DFT results

## orthorhombic Hg₃CdS₄ (Pmn2₁, No. 31)
r2SCAN+rVV10 results
conduction-band density-of-states effective mass: 0.045 m_0
CB effective density of states at 300 K: 2.4e+17 cm⁻³
energy of the next conduction band above the lowest one: 1.58 eV
mh: 0.97 m_0
density of states effective mass of holes: 1.4 m_0
effective density of states for holes at T = 300 K: 4.2e+19 cm⁻³

## orthorhombic RbLu₂CuSeS₃ (Cmcm, No. 63)
r2SCAN meta-GGA results
conduction-band density-of-states effective mass: 1.0 m_0
CB effective density of states at 300 K: 2.7e+19 cm⁻³
energy of the next conduction band above the lowest one: 0.00 eV
mh: 0.83 m_0
density of states effective mass of holes: 1.2 m_0
effective density of states for holes at T = 300 K: 3.3e+19 cm⁻³

## rhombohedral Li₈TaNb₇O₂₄ (R3, No. 146)
r2SCAN meta-GGA results
conduction-band density-of-states effective mass: 8.2 m_0
CB effective density of states at 300 K: 5.9e+20 cm⁻³
energy of the next conduction band above the lowest one: 0.00 eV
mh: 4.9 m_0
density of states effective mass of holes: 7.5 m_0
effective density of states for holes at T = 300 K: 5.1e+20 cm⁻³

## cubic Lu₂Sn₂O₇ (Fd3̄m, No. 227)
r2SCAN meta-GGA results
conduction-band density-of-states effective mass: 0.34 m_0
CB effective density of states at 300 K: 4.9e+18 cm⁻³
energy of the next conduction band above the lowest one: 1.97 eV
mh: 1.9 m_0
density of states effective mass of holes: 4.8 m_0
effective density of states for holes at T = 300 K: 2.6e+20 cm⁻³

## monoclinic RbSmP₄O₁₂ (C2/c, No. 15)
r2SCAN meta-GGA results
conduction-band density-of-states effective mass: 0.52 m_0
CB effective density of states at 300 K: 9.3e+18 cm⁻³
energy of the next conduction band above the lowest one: 0.48 eV
mh: 12 m_0
density of states effective mass of holes: 14 m_0
effective density of states for holes at T = 300 K: 1.3e+21 cm⁻³

## double perovskite Sm₂NiMnO₆
r2SCAN+U results
conduction-band density-of-states effective mass: 2.2 m_0
CB effective density of states at 300 K: 8.2e+19 cm⁻³
energy separation to the next conduction band of the same spin: 0.00 eV
exchange splitting between the conduction band minima of the two spin channels: 0.90 eV
mh: 1.5 m_0
density of states effective mass of holes: 1.7 m_0

## rhombohedral Ag₃Sc₃ZrSe₈ (R3̄m, No. 166)
r2SCAN meta-GGA results
conduction-band density-of-states effective mass: 1.7 m_0
CB effective density of states at 300 K: 5.3e+19 cm⁻³
energy of the next conduction band above the lowest one: 0.00 eV
mh: 0.38 m_0
density of states effective mass of holes: 0.75 m_0
effective density of states for holes at T = 300 K: 1.6e+19 cm⁻³

## orthorhombic AmVO₄ (Fddd, No. 70)
r2SCAN meta-GGA results
conduction-band density-of-states effective mass: 21 m_0
CB effective density of states at 300 K: 2.3e+21 cm⁻³
energy separation to the next conduction band of the same spin: 0.69 eV
mh: 25 m_0
density of states effective mass of holes: 15 m_0
effective density of states for holes at T = 300 K: 1.4e+21 cm⁻³

## monoclinic RbInPu₂Br₈ (P2/m, No. 10)
r2SCAN+rVV10 results
conduction-band density-of-states effective mass: 17 m_0
CB effective density of states at 300 K: 1.8e+21 cm⁻³
energy separation to the next conduction band of the same spin: 0.00 eV
density of states effective mass of holes: 27 m_0
effective density of states for holes at T = 300 K: 3.6e+21 cm⁻³
energy separation to the next valence band of the same spin: 0.00 eV

## RbInGa2Cl8 (P-3)
r2SCAN+rVV10 results
conduction-band density-of-states effective mass: 0.56 m_0
CB effective density of states at 300 K: 1e+19 cm⁻³
energy of the next conduction band above the lowest one: 0.65 eV
mh: 3.4 m_0
density of states effective mass of holes: 7.0 m_0
effective density of states for holes at T = 300 K: 4.6e+20 cm⁻³

## tetragonal Rb₂RhF₅ (P4/mmm, No. 123)
r2SCAN meta-GGA results
conduction-band density-of-states effective mass: 3.2 m_0
CB effective density of states at 300 K: 1.5e+20 cm⁻³
energy of the next conduction band above the lowest one: 1.93 eV
mh: 14 m_0
density of states effective mass of holes: 21 m_0
effective density of states for holes at T = 300 K: 2.3e+21 cm⁻³

## monoclinic Na₂AgPaS₄ (P2/m, No. 10)
r2SCAN meta-GGA results
conduction-band density-of-states effective mass: 9.9 m_0
CB effective density of states at 300 K: 7.8e+20 cm⁻³
energy of the next conduction band above the lowest one: 0.07 eV
mh: 0.97 m_0
density of states effective mass of holes: 2.5 m_0
effective density of states for holes at T = 300 K: 9.7e+19 cm⁻³

## BaSr2MoN4 (Pmn21)
r2SCAN meta-GGA results
conduction-band density-of-states effective mass: 1.8 m_0
CB effective density of states at 300 K: 5.9e+19 cm⁻³
energy of the next conduction band above the lowest one: 0.13 eV
mh: 2.5 m_0
density of states effective mass of holes: 3.4 m_0
effective density of states for holes at T = 300 K: 1.6e+20 cm⁻³

## triclinic C₁₂H₁₇Cl₃N₂Pd (P1̄, No. 2)
r2SCAN+rVV10 results
conduction-band density-of-states effective mass: 9.9 m_0
CB effective density of states at 300 K: 7.9e+20 cm⁻³
energy of the next conduction band above the lowest one: 0.00 eV
density of states effective mass of holes: 18 m_0
effective density of states for holes at T = 300 K: 1.9e+21 cm⁻³
VB1–VB2 splitting: 0.01 eV

## MnTaO5 (Pnma)
r2SCAN+U results
conduction-band density-of-states effective mass: 4.4 m_0
CB effective density of states at 300 K: 2.3e+20 cm⁻³
energy separation to the next conduction band of the same spin: 0.04 eV
mh: 4.5 m_0
density of states effective mass of holes: 5.8 m_0
effective density of states for holes at T = 300 K: 3.5e+20 cm⁻³

## tetragonal K₂BaPuF₈ (I4̄m2, No. 119)
r2SCAN meta-GGA results
conduction-band density-of-states effective mass: 28 m_0
CB effective density of states at 300 K: 3.7e+21 cm⁻³
energy separation to the next conduction band of the same spin: 0.00 eV
exchange splitting between the conduction band minima of the two spin channels: 1.10 eV
mh: 49 m_0
density of states effective mass of holes: 18 m_0

## Ag2B4O7 (P-1)
r2SCAN meta-GGA results
conduction-band density-of-states effective mass: 0.64 m_0
CB effective density of states at 300 K: 1.3e+19 cm⁻³
energy of the next conduction band above the lowest one: 1.02 eV
mh: 42 m_0
density of states effective mass of holes: 18 m_0
effective density of states for holes at T = 300 K: 1.9e+21 cm⁻³

## triclinic C₁₂H₉Br₃N₂Zn (P1̄, No. 2)
r2SCAN+rVV10 results
conduction-band density-of-states effective mass: 4.4 m_0
CB effective density of states at 300 K: 2.4e+20 cm⁻³
energy of the next conduction band above the lowest one: 0.06 eV
mh: 7.1 m_0
density of states effective mass of holes: 5.8 m_0
effective density of states for holes at T = 300 K: 3.5e+20 cm⁻³

## triclinic InGa₇O₁₂ (P1̄, No. 2)
r2SCAN meta-GGA results
conduction-band density-of-states effective mass: 0.26 m_0
CB effective density of states at 300 K: 3.2e+18 cm⁻³
energy of the next conduction band above the lowest one: 3.19 eV
mh: 4.8 m_0
density of states effective mass of holes: 9.6 m_0
effective density of states for holes at T = 300 K: 7.4e+20 cm⁻³

## orthorhombic CuAu₃F₉ (C222₁, No. 20)
r2SCAN meta-GGA results
conduction-band density-of-states effective mass: 1.9 m_0
CB effective density of states at 300 K: 6.8e+19 cm⁻³
energy separation to the next conduction band of the same spin: 0.00 eV
exchange splitting between the conduction band minima of the two spin channels: 0.26 eV
mh: 5.5 m_0
density of states effective mass of holes: 4.2 m_0

## triclinic C₁₈H₁₀CuN₄O₄ (P1̄, No. 2)
r2SCAN+rVV10 results
conduction-band density-of-states effective mass: 20 m_0
CB effective density of states at 300 K: 2.2e+21 cm⁻³
energy separation to the next conduction band of the same spin: 0.51 eV
mh: 16 m_0
mh* (∥ layers): 11 m_0
density of states effective mass of holes: 14 m_0

## Cs2CdPH (P21/m)
r2SCAN+rVV10 results
conduction-band density-of-states effective mass: 1.4 m_0
CB effective density of states at 300 K: 4.2e+19 cm⁻³
energy of the next conduction band above the lowest one: 0.00 eV
mh: 3.4 m_0
density of states effective mass of holes: 8.7 m_0
effective density of states for holes at T = 300 K: 6.4e+20 cm⁻³

## monoclinic Cs₂Cu(CO₃)₂ (C2/m, No. 12)
r2SCAN meta-GGA results
conduction-band density-of-states effective mass: 12 m_0
CB effective density of states at 300 K: 9.8e+20 cm⁻³
energy separation to the next conduction band of the same spin: 2.80 eV
mh: 3.5 m_0
density of states effective mass of holes: 12 m_0
effective density of states for holes at T = 300 K: 9.8e+20 cm⁻³

## triclinic BaMg₂(BO₃)₂ (P1̄, No. 2)
r2SCAN meta-GGA results
conduction-band density-of-states effective mass: 0.52 m_0
CB effective density of states at 300 K: 9.4e+18 cm⁻³
energy of the next conduction band above the lowest one: 1.61 eV
mh: 6.6 m_0
density of states effective mass of holes: 11 m_0
effective density of states for holes at T = 300 K: 8.6e+20 cm⁻³